DFT results

- C13H11ClF3NO2 [#2]: r2SCAN+rVV10 electron mass (at 6° from a) 9.6 m_e, electron mass (at 13° from [011]) 24 m_e
- BaSrPdO3 [C2/m]: r2SCAN+SOC (remark: The undoped crystal's own electrons and holes change the coefficient by 10 μV/K or more up to 10¹⁹ per cm³ at 600 K and up to 10²⁰ at 900 K, and the second set's often at heavier doping and lower temperature too. Those values, of which some even have their sign reversed, hang on the gap, and on giving electrons and holes the same relaxation time. r2SCAN usually makes a gap too narrow. HSE06 gives these bands a gap of 2.01 eV) undoped Seebeck coefficient (best conducting, 300 K) -748 μV/K, undoped Seebeck coefficient (best conducting, 600 K) -402 μV/K, undoped Seebeck coefficient (best conducting, 900 K) -282 μV/K, undoped Seebeck coefficient (second, 300 K) 446 μV/K, undoped Seebeck coefficient (second, 600 K) 219 μV/K, undoped Seebeck coefficient (second, 900 K) 135 μV/K
- FeNiPd4 [#12]: DFT (r2SCAN) site moments (Fe) 3.40 μB, site moments (Ni) 1.02 μB
- TaRh6In5 [Cmmm]: DFT (r2SCAN) elastic constant (C44) 88.6 GPa, elastic constant (C55) 82.8 GPa, elastic constant (C66) 84.8 GPa
- Ba2InGaN [#11]: r2SCAN+rVV10 formation energy -0.64 eV per atom
- Ta2WCo9 [#123]: DFT (r2SCAN) interband ε2 (0.5 eV) 22, interband ε2 (0.75 eV) 22, interband ε2 (1 eV) 27, interband ε2 (1.25 eV) 34, interband ε2 (1.5 eV) 40, interband ε2 (2 eV) 47
- SrHfSi3O9 [P-6c2]: DFT (r2SCAN) shear modulus 54.4 GPa, Young's modulus 141 GPa, Poisson ratio 0.29, density 4.31 g/cm³, hydrostatic bulk modulus 112 GPa, universal anisotropy index 0.04
- PdTeSe [#164]: optB86b-vdW barrier to sliding 7.40 meV/Å², barrier to sliding, at the harder gap if there are two 11.72 meV/Å²
- orthorhombic lanthanum tantalate: DFT (r2SCAN) largest Pockels coefficient 14.5 pm/V, largest n3r 149 pm/V, largest n3r over the permittivity along the field 3.60 pm/V
- LaTh2PuS4 [#10]: DFT (r2SCAN) volume 23.7 Å³ per atom
- InAsS3 [#36], magnesium dopant on an indium site: r2SCAN+rVV10 with HSE06 band edges transition level above valence band (0/-1) 0.01 eV, transition level below conduction band (0/-1) 1.49 eV
- Ba3Pd4P4 [C2/m]: DFT (r2SCAN) formation energy -0.96 eV per atom
- TlRuBr6 [C2/m]: r2SCAN+rVV10 hole mass (at 2° from c) 3.4 m_e, hole mass (along b) 4.8 m_e, hole mass (at 2° from the normal to the bc plane) 13 m_e
- SrIrZn2 [#160]: DFT (r2SCAN) formation energy -0.35 eV per atom
- ordered GaAs0.25Sb0.75 [#8]: DFT (r2SCAN) lattice constant a 14.75 Å, lattice constant b 8.515 Å, lattice constant c 7.358 Å
- gallium monoxide (GaO) [#44]: DFT (r2SCAN) mean longitudinal polar phonon 66 meV
- Ni2GaO4 [Fd-3m], neutral Ga vacancy, Ga-rich: r2SCAN+U formation energy 6.72 eV
- La2PdGe3 [#44]: DFT (r2SCAN) states at the Fermi level per eV per atom of its element (La 5d) 0.59, states at the Fermi level per eV per atom of its element (La 4f) 0.064, states at the Fermi level per eV per atom of its element (Pd 4d) 0.15, states at the Fermi level per eV per atom of its element (Ge 4s) 0.030, states at the Fermi level per eV per atom of its element (Ge 4p) 0.16
- monoclinic zirconia, carbon dopant on an oxygen site, reduced coordinates (0.43, 0.17, 0.66), position 4e: r2SCAN with HSE06 band edges (remark: further charges may be stable) zero phonon line (electron capture at charge +4) 2.82 eV, relaxation energy (electron capture at charge +4) 1.09 eV, mean phonon energy (electron capture at charge +4) 90 meV, lower bound on the Huang Rhys factor (electron capture at charge +4) 12.0, emission peak if radiative (electron capture at charge +4) 1.73 eV
- C14H18ClNO3 [#2]: r2SCAN+rVV10 shifted to the HSE06 gap refractive index at 589 nm (at 41° from a) 1.54, refractive index at 589 nm (at 50° from b) 1.73, refractive index at 589 nm (at 25° from c) 1.86
- lithium nitride (Li3N) [#221], uniaxial [001] strain of +1%: vdW-DF-cx energy relative to the unstrained cell 0.455 meV/atom, uniaxial stress, positive in tension 1.007 GPa
- Hf4TiZn3 [P4/mmm]: DFT (r2SCAN) mean Bader basin volume (Hf) 18.6 Å³, mean Bader basin volume (Ti) 14.8 Å³, mean Bader basin volume (Zn) 19.2 Å³
- VW [#227], superlattice with a 2 + 2 repeat: DFT (r2SCAN) volume 14.6 Å³ per atom
- Si(NH3)2F4·2NH3 [#64]: r2SCAN+rVV10 mean Bader basin volume (Si) 2.5 Å³, mean Bader basin volume (N) 17.3 Å³, mean Bader basin volume (H) 3.3 Å³, mean Bader basin volume (F) 15.0 Å³